Calculated properties

Calculations on HfGe3 [#164] with r²SCAN yield a total spin moment per formula unit of 0.00 μB.

Calculations on NaMn2AsSe [#107] with r²SCAN yield a total spin moment per formula unit of 0.00 μB.

With revPBE+D3, we obtain for L10 FePt [P4/mmm] (remark: in its own antiferromagnetic order) a net magnetic moment of 0.00 μB/formula unit.

With r2SCAN+rVV10, we obtain for EuNi3N3 [#148] (remark: the magnetic order is undecided) a total spin moment of 3.62 μB/formula unit.

With r²SCAN, we obtain for La27Pt17Sn [P1] a total magnetic moment per formula unit of 0.00 μB.

Calculations on NdVO3 [#221] with PBEsol+U+SOC (remark: doubtful; another spin order may be lower) yield a magnetic moment of 3.58 μB per formula unit.

With r²SCAN, we obtain for Ca3Ag3Ga8 [#71] a total magnetic moment of 0.00 μB/formula unit.

With r2SCAN+U+rVV10, we obtain for TlCu(SO4)(OH) [#11] a net moment per formula unit of 1.00 μB.

Calculations on Ba2Zn3Sn [P6/mmm] with r²SCAN yield a magnetic moment per formula unit of 0.00 μB.

With HSE, we obtain for Zn2AlPN4 [#7] a net magnetic moment of 0.00 μB/formula unit.

With r2SCAN+D4, we obtain for AuAsTe [#29] a net moment per formula unit of 0.00 μB.

With GGA-PBEsol, we obtain for Gd2Mo2O7 [#12] (remark: another spin order may be lower) a magnetic moment of 13.88 μB per formula unit.

Calculations on La4SnBi2 [I-42d] with r2SCAN+rVV10 yield a total spin moment per formula unit of 1.80 μB.

Calculations on KMoCl5 [C2/c] with r2SCAN+U+rVV10 yield a magnetic moment of 0.00 μB per formula unit.

Calculations on FeCo3Ni3Ge [#99] with r²SCAN (remark: another spin order may be lower) yield a total magnetic moment of 9.06 μB per formula unit.

Calculations on SnSi3S8 [P1] with r2SCAN+rVV10 yield a net magnetic moment of 0.00 μB per formula unit.

Calculations on Tb2PBr2 [P-3m1] with r²SCAN (remark: 4f moments left out) yield a total magnetic moment per formula unit of 0.00 μB.

Calculations on ScZr3Ni2 [#42] with GGA-PBEsol yield a total spin moment of 0.00 μB per formula unit.

Calculations on Ti3B [#11] with r²SCAN yield a total spin moment of 0.00 μB/formula unit.

Calculations on BaAc2Si2O8 [R-3m] with GGA-PBE yield a magnetic moment of 0.00 μB/formula unit.

With r2SCAN+rVV10, we obtain for LiReN2 [#194] a magnetic moment per formula unit of 0.00 μB.

Calculations on MgZr2MoN4 [#119] with GGA-PBEsol yield a total spin moment of 0.00 μB per formula unit.

Calculations on Co2Pt3Ni4 [#12] with GGA-PBEsol yield a magnetic moment of 7.49 μB per formula unit.

With r2SCAN+rVV10, we obtain for Rb3Ce2AcS6 [#12] a total magnetic moment of 0.00 μB per formula unit.